Within r2SCAN+U, Fe1 Mg1 O4 V1 [P41, #76] is found to have an electron DOS effective mass of 2.9 m_0, a N_c at 300 K of 1.2e+20 cm⁻³, an energy offset of the next same-spin conduction band of 0.12 eV, an energy separation to the opposite-spin conduction band minimum of 1.57 eV, a hole effective mass m_h* of 4.3 m_0 and a hole DOS mass m_dh of 3.9 m_0. Within r2SCAN+rVV10, Na3Ba3BiAs2 [P-62m] is found to have an electron DOS effective mass of 0.34 m_0, a N_c at 300 K of 4.9e+18 cm⁻³, a spacing of the two lowest CBs of 0.17 eV, a hole effective mass m_h* of 0.56 m_0, a hole DOS mass m_dh of 0.63 m_0 and an effective density of states for holes at T = 300 K of 1.3e+19 cm⁻³. Within r²SCAN, Ba2Gd(BO3)2Cl [P21/m] is found to have an electron DOS effective mass of 1.5 m_0, a N_c at 300 K of 4.8e+19 cm⁻³, an energy offset of the next same-spin conduction band of 0.02 eV, a hole effective mass m_h* of 3.9 m_0, a hole DOS mass m_dh of 4.7 m_0 and an effective density of states for holes at T = 300 K of 2.6e+20 cm⁻³. Cr1 P2 Rb1 S4 Se3 [C2, #5] was studied in r2SCAN+rVV10, where its electron DOS effective mass equals 8.1 m_0, its N_c at 300 K equals 5.7e+20 cm⁻³, its energy offset of the next same-spin conduction band equals 0.00 eV, its hole effective mass m_h* equals 5.3 m_0, its hole DOS mass m_dh equals 5.9 m_0 and its effective density of states for holes at T = 300 K equals 3.6e+20 cm⁻³. Rb3NaBe2H8 [P-3m1] was studied in r²SCAN, where its electron DOS effective mass equals 0.94 m_0, its N_c at 300 K equals 2.3e+19 cm⁻³, its spacing of the two lowest CBs equals 0.72 eV, its hole effective mass m_h* equals 1.8 m_0, its hole DOS mass m_dh equals 2.4 m_0 and its effective density of states for holes at T = 300 K equals 9.3e+19 cm⁻³. RbPbIF2 [Cmcm] was studied in r²SCAN, where its electron DOS effective mass equals 1.1 m_0, its N_c at 300 K equals 3e+19 cm⁻³, its spacing of the two lowest CBs equals 0.33 eV, its hole effective mass m_h* equals 1.4 m_0, its hole DOS mass m_dh equals 7.6 m_0 and its effective density of states for holes at T = 300 K equals 5.3e+20 cm⁻³. Li1 Na1 O6 P2 [C2/c, #15] was studied in r²SCAN, where its electron DOS effective mass equals 0.55 m_0, its N_c at 300 K equals 1e+19 cm⁻³, its spacing of the two lowest CBs equals 1.58 eV, its hole effective mass m_h* equals 6.9 m_0, its hole DOS mass m_dh equals 6.4 m_0 and its effective density of states for holes at T = 300 K equals 4.1e+20 cm⁻³. O7 Rb2 W2 [Pbam, #55] was studied in r²SCAN, where its electron DOS effective mass equals 2.6 m_0, its N_c at 300 K equals 1e+20 cm⁻³, its spacing of the two lowest CBs equals 0.00 eV, its hole effective mass m_h* equals 3.2 m_0, its hole DOS mass m_dh equals 9.2 m_0 and its effective density of states for holes at T = 300 K equals 7e+20 cm⁻³. Ac1 S1 Se1 Tl1 [R3m, #160] was studied in r2SCAN+rVV10, where its electron DOS effective mass equals 3.8 m_0, its N_c at 300 K equals 1.8e+20 cm⁻³, its spacing of the two lowest CBs equals 0.33 eV, its hole effective mass m_h* equals 0.41 m_0, its hole DOS mass m_dh equals 0.41 m_0 and its effective density of states for holes at T = 300 K equals 6.5e+18 cm⁻³. C12H15BrN2O2 [P21/m, #11] was studied in r2SCAN+rVV10, where its electron DOS effective mass equals 8.5 m_0, its N_c at 300 K equals 6.2e+20 cm⁻³, its spacing of the two lowest CBs equals 0.13 eV, its hole effective mass m_h* equals 7.7 m_0, its hole DOS mass m_dh equals 6.7 m_0 and its effective density of states for holes at T = 300 K equals 4.4e+20 cm⁻³. Within r2SCAN+rVV10, C15H10O2 [P-1, #2] is found to have an electron DOS effective mass of 9.1 m_0, a N_c at 300 K of 6.9e+20 cm⁻³, a spacing of the two lowest CBs of 0.04 eV, a hole effective mass m_h* of 17 m_0, a hole DOS mass m_dh of 13 m_0 and an effective density of states for holes at T = 300 K of 1.2e+21 cm⁻³. Within r²SCAN, Cd1 O4 Ti1 Zn1 [Cmcm, #63] is found to have an electron DOS effective mass of 0.63 m_0, a N_c at 300 K of 1.3e+19 cm⁻³, a spacing of the two lowest CBs of 0.82 eV, a hole effective mass m_h* of 1.8 m_0, a hole DOS mass m_dh of 1.9 m_0 and an effective density of states for holes at T = 300 K of 6.4e+19 cm⁻³. DyAg(C2O4)(SO4)·H2O [C2/m, #12] was studied in r2SCAN+rVV10, where its electron DOS effective mass equals 9.5 m_0, its N_c at 300 K equals 7.3e+20 cm⁻³, its spacing of the two lowest CBs equals 0.03 eV, its hole effective mass m_h* equals 3.2 m_0, its hole DOS mass m_dh equals 7.7 m_0 and its effective density of states for holes at T = 300 K equals 5.4e+20 cm⁻³. F6 H3 O1 Sb1 [I213, #199] was studied in r2SCAN+rVV10, where its electron DOS effective mass equals 0.79 m_0, its N_c at 300 K equals 1.8e+19 cm⁻³, its spacing of the two lowest CBs equals 0.93 eV, its hole effective mass m_h* equals 9.2 m_0, its hole DOS mass m_dh equals 6.3 m_0 and its effective density of states for holes at T = 300 K equals 4e+20 cm⁻³. Within r2SCAN+rVV10, S5 Sb2 Sr2 [Ima2, #46] is found to have an electron DOS effective mass of 0.39 m_0, a N_c at 300 K of 6.1e+18 cm⁻³, a spacing of the two lowest CBs of 0.16 eV, a hole effective mass m_h* of 0.18 m_0, a hole DOS mass m_dh of 0.17 m_0 and an effective density of states for holes at T = 300 K of 1.8e+18 cm⁻³. C14H12O5 [P-1, #2] was studied in r2SCAN+rVV10, where its electron DOS effective mass equals 8.7 m_0, its N_c at 300 K equals 6.4e+20 cm⁻³, its spacing of the two lowest CBs equals 0.01 eV, its hole effective mass m_h* equals 2.8 m_0, its hole DOS mass m_dh equals 4.2 m_0 and its effective density of states for holes at T = 300 K equals 2.1e+20 cm⁻³.